DFT results

Crystal	Space group	Case	Functional	Remark	Result
YHfF7	P21	-	r2SCAN0	without LO-TO splitting	highest phonon wavenumber at q = 0 (without LO–TO splitting) 659 1/cm
theta-Ga₂Cu	P4/mmm	-	r2SCAN	-	real relative permittivity (n² − k²) at 633 nm -4.2; absorptive part ε2 of the complex permittivity for 633 nm light 33
Sr-Au-Zn compound SrAu₂Zn₂	P4/nmm	using the SrAu₂Al₂ cell parameters	PBEsol	-	calculated electronic band gap 0.00 eV
Y3Ru2Si3	Cmcm	-	r2SCAN	-	ε2^inter(3 eV) 13; ε2^inter(5 eV) 8.2
Ca2MgCu3	R-3m	-	r2SCAN	-	bulk elastic modulus 54 GPa
Fe2Pt4SeS3	Cm	-	rMS-RPBEl	doubtful: it includes the strain energy of another functional's geometry	formation energy from the elements 0.01 eV/atom
chromium manganese carbide (Cr₃Mn₃C)	Fd3̄m	double counting: fixed, bands: pbesol, kelvin: 600	PBEsol+DMFT at 600 K with a fixed double counting	-	magnetic-ion share of the DMFT DOS at the gap edge where that share is smaller (0 if gapless or if a wide band sets the gap) 0.00 %
RhAsTe	P2₁3	-	PBEsol	-	average volume per atom 19.6 A^3/atom
FeW3(PO4)6	P1	-	r2SCAN+U	-	E above hull 3 meV atom⁻¹; D_calc 4.18 g/cc
K4Ru2OF10	I4/mmm	-	r2SCAN shifted to the HSE06 gap	-	calculated absorption onset energy minus bandgap 0.52 eV; threshold energy for direct absorption of 10 per micrometer 2.50 eV; direct-transition absorption coefficient α(589 nm) 0.29 per μm
Y3FeSb	Pm-3m	-	HSEsol	-	average volume per atom 25.2 A^3/atom
CuC₆N₂H₄SCl	Ima2	-	r2SCAN+rVV10	-	stiffness matrix element C44 6.4 GPa; stiffness matrix element C55 3.9 GPa; stiffness matrix element C66 1.7 GPa
a-Al₀.₆₂Y₀.₂₅Sr₀.₁₃O₁.₄₃₅	-	-	r2SCAN+rVV10	a learned potential made the glass	harmonic phonon specific heat at 100 K 0.219 kJ/(kg K); harmonic phonon specific heat at 150 K 0.344 kJ/(kg K); harmonic phonon specific heat at 200 K 0.445 kJ/(kg K); harmonic phonon specific heat at 250 K 0.525 kJ/(kg K); harmonic phonon specific heat at room temperature 0.586 kJ/(kg K); harmonic phonon specific heat at 400 K 0.668 kJ/(kg K)
Ba-Mg-Al compound Ba₃Mg₂Al₇	C2/m	Li_Mg center, on 1 of 6 sublattice sites	AM05	-	N(E) within ~0.4 eV of EF 0.451 states/eV per atom
Ho-Au-Al compound HoAuAl	Pnma	-	r2SCAN	metallic, and in good metals electrons carry most of the heat	electronic thermal conductivity LσT at room temperature (Wiedemann–Franz) 18 W/mK; bulk modulus divided by modulus of rigidity 2.08; speed of sound (longitudinal) 4.05 km s⁻¹; transverse sound velocity 2.19 km s⁻¹; average sound velocity 2.45 km s⁻¹; θD 267 K; minimum lattice thermal conductivity κ_min 0.63 W/mK
calcium palladium germanide (Ca₂PdGe₃)	P6/mmm	-	r2SCAN	-	temperature coefficient of resistivity at room temperature 0.36 % per K; electrical resistivity at 77 K 5.4 μΩ·cm; 8 nm wire resistivity at room temperature along the best of three axes 39 μΩ·cm; electronic mean free path λ at room temperature weighted by contribution to the current 12 nm; τ_Drude (300 K) 14 fs; electronic thermal conductivity LσT at room temperature (Wiedemann–Franz) 24 W/mK
silver beryllium tin sulfide (Ag₂BeSnS₄)	I4̄2m	positive charge carriers (holes)	HSE06+SOC	-	Seebeck coefficient S at room temperature and doping concentration 1e+18 cm⁻³ 583 μV K⁻¹; Seebeck coefficient S at room temperature and doping concentration 1e+19 cm⁻³ 386 μV K⁻¹; Seebeck coefficient S at room temperature and doping concentration 1e+20 cm⁻³ 202 μV K⁻¹; Seebeck coefficient S at room temperature and doping concentration 1e+21 cm⁻³ 81 μV K⁻¹
Al₂In₂AsSb₃	P3m1	-	HSE06	-	calculated smallest direct gap 0.379 eV; harmonic mean of the directional hole effective masses 0.146 mₑ
HgIn4As4Se	R3m	(0001) surface, ending in As over In, As, In, As, In and As	r2SCAN+rVV10	-	vacuum work function 5.64 eV
Na3Y(BO3)2	P21/c	-	HSE06	-	high-frequency dielectric constant ε∞ 2.56; real part of the refractive index 1.60; birefringence Δn 0.029; optical reflectivity at photon energies below Eg 0.053; αe 11.8 Å³ per formula unit
V2PdAu2	C2/m	-	r2SCAN	-	average volume per atom 15.8 A^3/atom
CuAgBi2O4	C2/m	-	LDA	-	formation energy from the elements -0.82 eV/atom
Rb2CeSnS4	P2/m	-	r2SCAN+rVV10 shifted to the HSE06 gap	-	long-wavelength refractive index 2.67; high-frequency dielectric constant ε∞ 7.15; real part of the complex refractive index at 589 nm 2.18; double refraction at long wavelengths 0.738; Δn(589 nm) 0.744; threshold energy for direct absorption of 1 per micrometer 1.07 eV
CuSbO₃F	P1̄	-	r2SCAN	-	E above hull 112 meV atom⁻¹; cohesive energy per atom 4.00 eV/atom; D_calc 5.78 g/cc; formation energy per atom including spin-orbit coupling -1.357 eV/atom